{"formula": "Hg3SeS2", "sg": "Cc, #9", "case": "start: HSE06", "xc": "G0W0 from HSE06", "minimum direct G0W0 band gap (HSE06 starting point) [eV]": 0.24, "difference between the lowest direct and fundamental band gaps (E_dir − E_g) from G₀W₀ on top of HSE06 [eV]": 0.00}